HgGa4Sb4Te (R3m)
functional: r2SCAN+rVV10, harmonic, at constant volume
harmonic heat capacity C_V at 298 K (r2SCAN): 239 J/(mol K)

TlPbZrTaO6 (Aem2), element: Zr
functional: r2SCAN, harmonic, at constant volume
harmonic heat capacity C_V at 298 K (r2SCAN): 208 J/(mol K)